formula, space group, theory, result
fcc Ag, -, PBE, volume of the conventional unit cell 72.40 Å³; number of atoms in the cell 4
K2CdNp3O12, C2/m, r2SCAN, cell volume V (Z = 2) 671.4 Å³; volume per atom 18.65 Å³
Sr2CdSb2, Cmc2_1, PBEsol, conventional cell volume (20 atoms) 651.7 Å³; volume per atom 32.58 Å³
Nb2BAs, P63/mmc, PBE, conventional cell volume 119.7 Å³; number of formula units Z 2; volume per atom 14.96 Å³
Au2GaSn, P-6m2, r2SCAN, unit cell volume (4 atoms) 83.48 Å³
LaScS3, P3m1, PBE, volume of the unit cell (Z = 1) 118.0 Å³; volume per atom 23.60 Å³
C14H8Te2, P2_1/c, r²SCAN+D4, conventional cell volume (48 atoms) 624.0 Å³; volume per atom 13.00 Å³
Ti2GaAl, Fm-3m, r2SCAN, unit cell volume 252.0 Å³; number of formula units Z 4
WS2, R3m, PBE, volume of the conventional unit cell (hexagonal axes) 197.8 Å³; number of atoms in the cell 9
K2CuNbSe4, Fddd, r²SCAN+rVV10, unit cell volume (Z = 8) 1818 Å³; volume per atom 28.41 Å³
HfZr2Al4C6, R-3m, r2SCAN, unit cell volume (hexagonal axes) 471.5 Å³; number of atoms in the cell 39
ZnSnP2, Cm, r2SCAN, cell volume V 362.2 Å³; number of formula units Z 4
BaSr2F6, I4/mmm, r2SCAN, unit cell volume 312.3 Å³; number of atoms in the cell 18
V2NbBC2, P3m1, RPBE, cell volume V 61.39 Å³; number of atoms in the cell 6; volume per atom 10.23 Å³
MoRhPt, I4mm, PBEsol, cell volume (6 atoms) 86.98 Å³
Cu4V6WTcO24, P2_1/c, r²SCAN+U+rVV10, cell volume (Z = 2) 750.2 Å³; volume per atom 10.42 Å³